Crystal & Space group & System & Method & Remark & Result \\
\hline
WRhNi2 & I4/mmm & - & MN15-L & - & density of electronic states g(E) within roughly 0.2 eV on either side of the Fermi level 0.646 states/eV per atom; ⟨v_F⟩ 3.563 10⁵ m/s \\
Sr2Ge2Se5 & P21/c & v(Se) defect, site 4e at 0.1 0.09 0.94 & r²SCAN+rVV10 with HSE06 band edges & further charges may be stable & ZPL (h⁺ capture at q = -2) 1.64 eV; structural relaxation energy after a defect of charge -2 captures a hole 0.40 eV; avg. phonon energy (h⁺ capture at q = -2) 16 meV; lower bound on the HR factor for hole capture at charge -2 24.2; ΔE_b (classical, nonradiative hole capture, q = -2) 0.97 eV; luminescence band maximum for radiative capture of a hole by the defect with charge -2 1.24 eV \\
Li8GeO6 & P63cm & - & hybrid DFT (HSE06) & - & ε_inf 2.69; optical refractive index 1.64; double refraction 0.005; below-bandgap Fresnel reflectance 0.059; electronic polarisability 11.9 Å³ per formula unit \\
Ba2MnCl6 & P21/c & - & r²SCAN+U+rVV10 & - & ⟨q_Bader⟩(Ba) 1.62 e; ⟨q_Bader⟩(Mn) 1.44 e; ⟨q_Bader⟩(Cl) -0.78 e \\
Y2RhSnSi & C2/m & - & DFT (r2SCAN) & - & main component V_zz of the EFG tensor at Rh 4.54 ×10²¹ V/m²; (V_xx − V_yy)/V_zz at the Rh site 0.02; main component V_zz of the EFG tensor at Sn 14.1 ×10²¹ V/m²; (V_xx − V_yy)/V_zz at the Sn site 0.43; main component V_zz of the EFG tensor at Si 2.85 ×10²¹ V/m²; (V_xx − V_yy)/V_zz at the Si site 0.94 \\
LaErTe3 & Cmcm & - & r²SCAN+rVV10 & - & number of electrons in occupied 5p states per Te atom 4.5; VBM-referenced center of mass of the occupied Te 5p partial DOS -2.43 eV \\
SrInI3 & Cmcm & - & r²SCAN+rVV10 & - & minimum strontium–iodine bond distance d_min 3.23 angstrom; minimum indium–iodine bond distance d_min 3.39 angstrom \\
Fr3OsO4 & I4/mmm & - & DFT (r2SCAN) & - & Os-projected spin moment magnitude from a calculation with spin-orbit coupling 0.33 μB; total spin magnetic moment with spin-orbit coupling 0.97 μB per formula unit \\
CrAu4 & C2/m & +4.5% biaxial strain in the (001) plane & PBEsol+SOC & - & net magnetization 0.00 Bohr magnetons per atom \\
cubic Yb4As3 & - & - & DFT (r2SCAN) & - & net magnetization 0.14 Bohr magnetons per atom \\
IrRhCoAl3 & P4mm & - & PBEsol+DMFT & - & largest paramagnetic-state d-shell local moment at long times 0.250 μB; largest instantaneous d-shell moment m_inst 1.351 μB \\
Y3Ag2Au & P-3m1 & - & DFT (r2SCAN) & - & density of states at the Fermi level 0.59 per eV per atom \\
NiPdAu2 & P4/mmm & - & DFT (r2SCAN) & - & absolute value of eQV_zz/h at the palladium nucleus 5.64 MHz; maximum palladium nuclear quadrupole resonance (NQR) frequency 1.66 MHz \\
CsNaSnBr4 & P21/m & - & r²SCAN+rVV10 & - & number of electrons in occupied 5p states per Cs atom 6.0; VBM-referenced center of mass of the occupied Cs 5p partial DOS -7.40 eV; number of electrons in occupied 5s states per Sn atom 1.9; VBM-referenced center of mass of the occupied Sn 5s partial DOS -4.85 eV; number of electrons in occupied 5p states per Sn atom 1.5; number of electrons in occupied 4p states per Br atom 5.6 \\
Sc2O3 (scandia) & Ia-3 & migration of the He interstitial, bixbyite, net charge 0 & hybrid DFT (HSE06) & - & ΔE_m for 3D migration 1.08 eV \\
MgAl2O4 (magnesium aluminum oxide) & Imma & - & DFT (r2SCAN) & - & ⟨q_Bader⟩(Mg) 1.75 e; ⟨q_Bader⟩(Al) 2.57 e; ⟨q_Bader⟩(O) -1.72 e \\
Mg8PdIn2 & I4/mmm & - & DFT (r2SCAN) & metallic, and in good metals electrons carry most of the heat & Pugh ratio (K/G) 1.80; longitudinal acoustic velocity 4.82 km s⁻¹; transverse elastic wave velocity v_t 2.72 km s⁻¹; average sound velocity 3.03 km s⁻¹; characteristic Debye temperature Θ 324 K; minimal lattice thermal conductivity (k_min) 0.74 W/(m K) \\
La2SiO4Se & Pbcm & v(Se) defect & hybrid DFT (HSE06) & further charges may be stable & charge-state transition level (2+/1+) referenced to the VBM 2.01 eV; charge-state transition level (2+/1+) under the CBM 1.74 eV; charge-state transition level (1+/0) referenced to the VBM 2.64 eV; charge-state transition level (1+/0) under the CBM 1.11 eV \\
Sr2SnGeTe4 & R-3m & - & hybrid DFT (HSE06) & - & calculated smallest valence-to-conduction band separation at the same k-point 1.68 eV; calculated energy gap including spin-orbit interaction 1.58 eV \\
MoTeSe & Pnnm & - & DFT (r2SCAN) & - & bulk elastic modulus 30 GPa \\
Co2CrGe & P4/mmm & - & DFT (r2SCAN) & - & magnetic moment at the Co site 1.01 μB; magnetic moment at the Cr site 2.16 μB; magnetic moment at the Ge site -0.06 μB \\
K2Cu2HfS4 & C2/m & - & DFT (r2SCAN) & - & electron density-of-states effective mass 0.74 m_0; 300 K effective density of conduction-band states N_C 1.6e+19 cm^-3; energy offset of the second conduction band from the first 1.50 eV; hole eff. mass 0.90 m_0; hole density-of-states effective mass 2.1 m_0; effective density of states for holes at T = 300 K 7.4e+19 cm^-3 \\
Na4Mn3PaSe8 & R-3m & - & DFT (r2SCAN) & - & Mn-projected spin moment magnitude from a calculation with spin-orbit coupling 4.29 μB; Pa-projected spin moment magnitude from a calculation with spin-orbit coupling 0.17 μB; total spin magnetic moment with spin-orbit coupling 13.99 μB per formula unit \\
Ta2Co & I4/mcm & - & DFT (PBEsol) & - & reflectivity R(λ = 589 nm) 61.08 %; refractive index at 193 nm 1.606 \\